Simulation summary

AuInS (space group P2_1/c, No. 14), small electron polaron by r2SCAN (remark: no self-trapped carrier was found) → trapping energy E_trap 0.00 eV
YIn2CrS6 (space group R3, No. 146) by r2SCAN → mean net atomic charge of Y from Bader analysis 2.05 e, mean net atomic charge of In from Bader analysis 1.43 e, mean net atomic charge of Cr from Bader analysis 1.46 e, mean net atomic charge of S from Bader analysis -1.06 e
MgPtGa (space group P-62m) by r2SCAN → d_NN(Pt–Ga) 2.56 angstrom, d_NN(Mg–Pt) 2.76 angstrom
Ge3S4Se2, nanosheet, at the lattice parameters of Sn3S4Se2 by r2SCAN (remark: doubtful) → effective mass of electrons 0.35 m_e
Fe2Co2Pt3 (space group Cmmm, No. 65) by r2SCAN → L* 83, a* 0.00, CIE 1976 b* coordinate 1, C* 1
Ca4GeP4 (space group P4_2/nmc, No. 137), p-type carriers by r2SCAN + spin-orbit coupling (remark: The undoped crystal's own electrons and holes change the coefficient by 10 μV/K or more up to 10¹⁹ per cm³ at 600 K and up to 10²⁰ at 900 K, and the second set's often at heavier doping and lower temperature too. Those values, of which some even have their sign reversed, hang on the gap, and on giving electrons and holes the same relaxation time. r2SCAN usually makes a gap too narrow. HSE06 gives these bands a gap of 0.79 eV) → (S²σ/τ)_max at T = 300 K 10 ×10¹⁰ W/(m K² s), (S²σ/τ)_max at T = 600 K 26 ×10¹⁰ W/(m K² s), (S²σ/τ)_max at T = 900 K 37 ×10¹⁰ W/(m K² s)
Pr2O2(CN2) (space group P-3m1) by HSE06 → electronic dielectric constant 3.74, refractive index 1.93, optical anisotropy Δn 0.274, reflectance in the transparent region below the gap 0.101, high-frequency polarizability α_∞ 12.9 Å³ per formula unit
ZrTa (space group P4/nmm, No. 129) by r2SCAN → L* 78, a* 7, CIE 1976 b* coordinate 6, C* 9
Ag2CdGeS4 (space group Pmn21), Ag on Cd's site, in the growth that favours it most by r2SCAN with HSE06 band edges → formation energy at the VBM for charge state 0 0.73 eV, formation energy at the VBM for charge state -1 0.84 eV
LiBi2RuO6 (space group P2_1/c, No. 14) by r2SCAN → abs(C_Q) for Bi 93.5 MHz, highest Bi NQR frequency 15.1 MHz, main component V_zz of the EFG tensor at Ru -3.17 ×10²¹ V/m², EFG asymmetry parameter η at the Ru site 0.57, abs(C_Q) for Ru 35.3 MHz, highest Ru NQR frequency 10.0 MHz
neodymium tritelluride (NdTe3) (space group Cmcm, No. 63) by r2SCAN+rVV10 → ω_p 5.88 eV, r.m.s. Fermi speed 14.6 ×10⁵ m/s, figure of merit ρ_0λ 21.2 ×10⁻¹⁶ Ω m², smallest intraband plasma frequency 0.58 eV, largest intraband plasma frequency 7.28 eV, product of resistivity and electron mean free path along the most favourable axis 13.9 ×10⁻¹⁶ Ω m²
CsAgThTe3 (space group Cmcm, No. 63), elements: metals by r2SCAN (remark: another defect is cheaper) → formation energy of the most stable exchange antisite pair 2.27 eV
Ag7In2Ga2 (space group C2/m, No. 12) by r2SCAN → silver 4d occupation number per atom 9.8, Ag 4d-band center vs. E_F (occupied states) -5.17 eV, indium 5s occupation number per atom 1.3, In 5s-band center vs. E_F (occupied states) -5.60 eV, indium 5p occupation number per atom 2.3, In 5p-band center vs. E_F (occupied states) -3.31 eV
Sn2TaS2 (space group P63/mmc) by r2SCAN+rVV10 → tin 5s density of states at the Fermi energy per eV per tin atom 0.047, tin 5p density of states at the Fermi energy per eV per tin atom 0.27, tantalum 5d density of states at the Fermi energy per eV per tantalum atom 0.85, sulfur 3p density of states at the Fermi energy per eV per sulfur atom 0.11
Cu2BeGeTe4 (space group I-4, No. 82) by HSE06 + spin-orbit coupling → relaxation-time-normalized electrical conductivity of the undoped crystal at 300 K 6.6e-05 ×10¹⁸ per Ω m s, relaxation-time-normalized electrical conductivity of the undoped crystal at 600 K 0.028 ×10¹⁸ per Ω m s, relaxation-time-normalized electrical conductivity of the undoped crystal at 900 K 0.28 ×10¹⁸ per Ω m s
Nb3Se2, nanosheet by PBEsol (remark: doubtful) → density of electronic states g(E) within roughly 0.4 eV on either side of the Fermi level 0.434 states/eV per atom
TiSnF6 (space group C2/c, No. 15) by r2SCAN → C11 48.5 GPa, C12 1.0 GPa, C13 3.0 GPa, C22 38.5 GPa, C23 13.0 GPa, C33 29.6 GPa
Cs4RuO4 (space group C2/m, No. 12) by rMS-RPBEl → magnetization M 0.2 μ_B/atom
Li2MgCrF6 (space group P1) by r2SCAN+U shifted to the HSE06 gap → long-wavelength refractive index 1.42, electronic dielectric constant 2.02, real refractive index (589 nm) 1.43, double refraction at long wavelengths 0.004, birefringence at 589 nm 0.004, Abbe number 97
Ir3Se8 (space group R-3, No. 148) by r2SCAN → C_abs/V of a small sphere in water (400–700 nm) 6.7 μm²/μm³, C_abs/V of a small sphere in water (700–1350 nm) 2.7 μm²/μm³
Pd3As2S8 (space group P-3m1, No. 164) by r2SCAN+rVV10 → C11 31.8 GPa, C12 11.6 GPa, C13 16.3 GPa, C33 37.8 GPa, C44 14.3 GPa, C14 1.9 GPa
Ni3Pt2B2(11-2) surface (space group C2/m, No. 12), spin-restricted by r2SCAN → vacuum work function 5.4 eV
BaMnF6 (space group R-3, No. 148) by r2SCAN+U → bulk modulus B_0 24 GPa
NaBiTeS (space group R3m, No. 160) by r2SCAN+rVV10 shifted to the HSE06 gap → long-wavelength refractive index 3.28, electronic dielectric constant 10.7, real refractive index (589 nm) 4.17, double refraction at long wavelengths 0.320, birefringence at 589 nm 0.845, direct optical absorption onset E_onset at 1 μm⁻¹ 2.13 eV